Within r²SCAN, CdGeN2 [#122] is found to have a dn_avg/dP of -8.10 10⁻³ per GPa, a maximum stress-optic constant C of 7.29 per TPa, a maximum M2 (longitudinal acoustic mode) of 9.47 10⁻¹⁵ s³/kg and a maximum Brillouin figure of merit n⁷p²/(ρv) of 463.8 10⁻⁹ m² s/kg.